| Compound | Symmetry | Functional | Remark | ΔH_f [eV atom⁻¹] |
|---|---|---|---|---|
| K3LiNp2O6 | C2/m | DFT-r2SCAN | - | -2.64 |
| Er2Rh3Si | R-3m | DFT-r2SCAN | - | -1.07 |
| TiIrCoAl | F-43m | DFT-HSE06 | doubtful: it includes the strain energy of another functional's geometry | -1.07 |
| HfW2N | P4/nmm | r2SCAN-L | - | -0.88 |
| TiPt5Sb | P4/mmm | DFT-r2SCAN | - | -0.66 |
| TiRh4SnBi2 | I4/mmm | DFT-r2SCAN | - | -0.32 |
| Ir6SiGe | I-42m | DFT-r2SCAN | - | -0.24 |
| half-Heusler ErPdBi | - | DFT (LDA) | - | -1.00 |